First-principles data

| formula | space group | case | functional | lowest Γ-point phonon frequency excluding acoustic modes (imaginary reported as negative) [cm-1] |
|---|---|---|---|---|
| Al5InP6 | R3, No. 146 | in the InGa5P6 lattice | HSE06 | 88.86 |